Al2C [P63/mmc] by HSE06+D3(BJ) -> unit-cell volume 75.86 Å³, number of atoms in the cell 6
Al2 Ga1 Sb3 [R3, no. 146] by optB88-vdW -> volume of the unit cell (hexagonal axes) 1091 Å³, number of formula units Z 6, volume per atom 30.30 Å³
YPt3Cu2 [P6/mmm] by r2SCAN meta-GGA -> unit cell volume (6 atoms) 100.3 Å³
Sb6Se4Te5 [C2/m] by r²SCAN+D3(BJ) -> volume of the conventional unit cell 918.4 Å³, number of atoms in the cell 30, volume per atom 30.61 Å³